Computed values

With anisotropic Eliashberg theory in r2SCAN, we obtain for rock-salt yttrium monoselenide (Fm$\bar{3}$m, #225) an anisotropic Eliashberg T$_c$ (r2SCAN) of 6.8 K. When YSe (Fm-3m) is measured, the superconducting temperature is 4 K (single crystal).